First-principles data

K6O2S in P-31m, #162 / r2SCAN / unit cell volume (9 atoms) 275.9 Å³ / volume per atom 30.65 Å³
Sn2STeSe2 in Cm, #8 / HSE06+D3(BJ) / unit cell volume 378.6 Å³ / number of formula units Z 2 / volume per atom 31.55 Å³
SnCa2GeF8 in P4mm, #99 / rVV10 / unit cell volume 173.2 Å³ / number of atoms in the cell 12 / volume per atom 14.43 Å³
CuCe2O2Se2 in P42/nmc, #137 / r2SCAN / unit cell volume 258.0 Å³ / number of atoms in the cell 14
LiAsSe2 in Cc, #9 / PBEsol / unit cell volume (16 atoms) 330.8 Å³
CaRbBr3 in Pm-3m, #221 / SevenNet-0 (machine-learned potential) / unit cell volume (Z = 1) 189.0 Å³ / volume per atom 37.80 Å³
Zn5Y in P6/mmm, #191 / r2SCAN / unit cell volume (6 atoms) 99.36 Å³
ZrNi in Pm-3m / CHGNet 0.3.0 (machine-learned potential) / unit cell volume 33.08 Å³ / number of atoms in the cell 2 / volume per atom 16.54 Å³
CsCl-type AlRh / LDA / unit cell volume (Z = 1) 25.81 Å³
Cd2MgSbClI2 in Pm, #6 / r²SCAN+SOC / unit cell volume 265.9 Å³ / number of formula units Z 1 / volume per atom 37.99 Å³
Cr8Th3LaSi8 in P4/mmm, #123 / PBEsol / unit cell volume (Z = 1) 338.4 Å³
Li2TaNbO6 in R3 / PBEsol / unit cell volume (hexagonal axes) 314.0 Å³ / number of formula units Z 3
In2La6N in Fm-3m, #225 / PET-OMat-S (machine-learned potential) / unit cell volume 1090 Å³ / number of formula units Z 4 / volume per atom 30.29 Å³
Zn3Pt in I4/mmm, #139 / PET-OMat-S (machine-learned potential) / unit cell volume (Z = 2) 115.9 Å³
Ta2Sn2O7 in I-42d, #122 / HSE06 / unit cell volume (Z = 4) 600.6 Å³
Co3NiSi4 in R3, #146 / PBEsol / unit cell volume (hexagonal axes, Z = 3) 255.9 Å³